{"formula": "Ta2Co21B6", "sg": "Fm-3m", "xc": "DFT-r2SCAN", "unit cell volume (116 atoms) [Å³]": 1141}
{"formula": "Mo2Co3Si", "sg": "P63/mmc", "xc": "SOGGA", "cell volume [Å³]": 139.4, "number of formula units Z": 2}
{"formula": "SiGe3", "sg": "P-4m2", "xc": "Tersoff (force field)", "volume of the unit cell [Å³]": 87.74, "number of formula units Z": 1, "volume per atom [Å³]": 21.94}
{"formula": "Cs2AgTaS4", "sg": "Fddd", "xc": "MACE-MPA-0 (machine-learned potential)", "unit cell volume (64 atoms) [Å³]": 2208}
{"formula": "CuGa3O5", "sg": "P2_1/m", "xc": "DFT-r2SCAN", "cell volume [Å³]": 772.6, "number of atoms in the cell": 72}
{"formula": "Tc2Os3C", "sg": "P6_3/mmc", "xc": "DFT-r2SCAN", "cell volume V (Z = 2) [Å³]": 152.5}
{"formula": "Co3InO6", "sg": "R3", "xc": "DFT-PBEsol", "cell volume (hexagonal axes, 30 atoms) [Å³]": 279.9}
{"formula": "MoF3", "sg": "Pm-3m", "xc": "DFT-HSE06", "volume of the conventional unit cell (Z = 1) [Å³]": 67.88, "volume per atom [Å³]": 16.97}
{"formula": "Rh2O3(II)-type Fe2O3", "xc": "rigid-ion Morse (force field)", "unit cell volume (Z = 4) [Å³]": 184.5, "volume per atom [Å³]": 9.227}
{"formula": "zinc blende Si0.5Ge0.5", "xc": "DFT-PBEsol", "unit cell volume [Å³]": 171.6, "number of atoms in the cell": 8}
{"formula": "ordered Ta1.5Nb0.5O5", "sg": "Pmm2", "xc": "DFT-PBE", "unit cell volume (14 atoms) [Å³]": 178.5, "volume per atom [Å³]": 12.75}
{"formula": "W3Mo2Si10", "sg": "C2/m", "xc": "DFT-PBEsol", "unit cell volume [Å³]": 401.2, "number of atoms in the cell": 30}
{"formula": "ordered GaP0.5Sb0.5", "sg": "P3m1", "xc": "PET-OMAD-S (machine-learned potential)", "volume of the conventional unit cell (4 atoms) [Å³]": 96.25, "volume per atom [Å³]": 24.06}
{"formula": "D022 NbPd3", "sg": "I4/mmm", "xc": "DFT-HSE06", "conventional cell volume [Å³]": 121.0, "number of formula units Z": 2}
{"formula": "Sc2Hf2BiSb", "sg": "I4mm", "xc": "TM", "unit-cell volume (12 atoms) [Å³]": 273.1, "volume per atom [Å³]": 22.76}
{"formula": "Na3Ca2SbO6", "sg": "C2/m", "xc": "DFT-r2SCAN", "unit cell volume [Å³]": 311.0, "number of formula units Z": 2}
{"formula": "ordered Hf0.5Ti0.5W2", "sg": "F-43m", "xc": "PET-OMat-S (machine-learned potential)", "unit cell volume (24 atoms) [Å³]": 430.3, "volume per atom [Å³]": 17.93}
{"formula": "LiInO2", "sg": "R-3m", "xc": "DFT-PBEsol", "volume of the unit cell (hexagonal axes, Z = 3) [Å³]": 130.6, "volume per atom [Å³]": 10.88}
{"formula": "Ba2Cd", "sg": "I4/mmm", "xc": "DFT-PBE", "unit cell volume [Å³]": 283.3, "number of formula units Z": 2}
{"formula": "Ba2MnTcO6", "sg": "P-6m2", "xc": "r2SCAN+U", "volume of the unit cell [Å³]": 265.8, "number of atoms in the cell": 20}
{"formula": "Zr2Nb2C3", "sg": "C2/m", "xc": "DFT-PBEsol", "unit cell volume [Å³]": 188.5, "number of formula units Z": 2}
{"formula": "CdZn4S3Te2", "sg": "Imm2", "xc": "DFT-PBEsol", "unit cell volume [Å³]": 470.3, "number of formula units Z": 2, "volume per atom [Å³]": 23.52}
{"formula": "bismuthinite (Bi2S3)", "xc": "r2SCANh", "conventional cell volume (20 atoms) [Å³]": 518.8}
{"formula": "Ca3SbTe", "sg": "Cmce", "xc": "r2SCAN+rVV10", "unit-cell volume [Å³]": 1266, "number of atoms in the cell": 40}